First-principles data

| Formula | Space group | Theory | Remark | Highest polar longitudinal frequency [cm-1] |
|---|---|---|---|---|
| CsLaS2 | R-3m | r2SCAN and r2SCAN+rVV10 | - | 279 |
| Ba₂LiB₅O₁₀ | P2₁/m, No. 11 | r2SCAN | - | 1499 |
| Cs₃SiF₇ | P4/mbm, No. 127 | r2SCAN | - | 765 |
| AgBiCu2F8 | I422 | r2SCAN and HSE06 | - | 556 |
| AgScC₂O₆ | C2/c, No. 15 | r2SCAN | - | 1641 |
| cesium triborate (CsB₃O₅) | P2₁2₁2₁, No. 19 | r2SCAN | - | 1532 |
| K2NiP2 | Cmcm | r2SCAN | - | 485 |
| calcium molybdate (CaMoO₄) | I4₁/amd, No. 141 | r2SCAN | - | 949 |
| BaF₄ | P2₁/m, No. 11 | r2SCAN | - | 566 |
| erbium ruthenate (Er₂Ru₂O₇) | Fd3̄m, No. 227 | PBEsol+U | - | 699 |
| BaPbSi2O6 | Cmcm | r2SCAN | - | 1160 |
| ZnK₄P₂ | R3̄m, No. 166 | r2SCAN and r2SCAN+rVV10 | - | 449 |
| orthorhombic chromium molybdate | Pbcn, No. 60 | r2SCAN+U and HSE06 | - | 1013 |
| Ca2MnVO7 | Cm | r2SCAN+U and HSE06 | - | 994 |
| CrBa₂O₅ | C2/m, No. 12 | r2SCAN | - | 976 |
| silver copper sulfide (AgCuS) | Cmcm, No. 63 | r2SCAN | - | 311 |
| IrInMg₂O₆ | R3, No. 146 | r2SCAN and HSE06 | - | 720 |
| Ba(OH)Br·2H₂O | P4/nmm, No. 129 | r2SCAN and r2SCAN+rVV10 | - | 3839 |
| CuPrO₂ | R3̄m, No. 166 | r2SCAN | - | 708 |
| Ag₂BaSiSe₂S₂ | C2, No. 5 | r2SCAN and r2SCAN+rVV10 | - | 541 |
| CsHIF₇ | P1̄, No. 2 | r2SCAN | - | 2662 |
| ordered Ba₀.₈Ca₀.₂F₂ | I4/m, No. 87 | r2SCAN | - | 365 |
| InNiLa₃S₇ | P6₃, No. 173 | r2SCAN and HSE06 | - | 370 |
| Ti₂Ga₂O₇ | P2₁/c, No. 14 | r2SCAN | - | 1019 |
| KNaThF6 | P-3 | r2SCAN | - | 482 |
| Sn₂CaP₂ | P6₃/mmc, No. 194 | r2SCAN and r2SCAN+rVV10 | has imaginary modes | 333 |
| SnCr₂MgSe₆ | R3, No. 146 | r2SCAN and HSE06 | - | 286 |
| LuGaO3 | P63cm | r2SCAN | - | 715 |
| MoLa₆O₁₂ | R3̄, No. 148 | r2SCAN | - | 632 |
| aluminum thiophosphate (AlPS₄) | I222, No. 23 | r2SCAN and r2SCAN+rVV10 | - | 600 |
| Sr2MgGe2O7 | P-421m | r2SCAN | - | 869 |
| Al₃LaCaO₇ | P2₁, No. 4 | r2SCAN | - | 922 |